triclinic CuMg$_{31}$Ti$_{7}$TaN$_{32}$ [P1, #1]; r2SCANh; unit cell volume (Z = 1) 853.2 Å³
tetragonal MgHgCd$_{2}$Se$_{4}$ [I$\bar{4}$2m, #121]; r2SCAN+rVV10; unit cell volume 446.4 Å³; number of formula units Z 2; volume per atom 27.90 Å³
Tl6MnCl8 [Fm-3m]; r2SCAN+U+rVV10; unit cell volume (60 atoms) 1979 Å³
Ge2Sn2SeSTe2 [Pm]; PET-OMAD-S (machine-learned potential); unit cell volume (16 atoms) 411.3 Å³